With r2SCAN+DMFT at 600 K, paramagnetic, we obtain for Bi2NiO6 in P42/mnm, #136 a highest DMFT-calculated instantaneous local moment along the quantization axis of 1.86 Bohr magnetons, a largest long-time local moment (z component, paramagnetic DMFT) of 1.80 Bohr magnetons and a computed energy gap of the paramagnetic state from dynamical mean-field theory of 0.0 eV.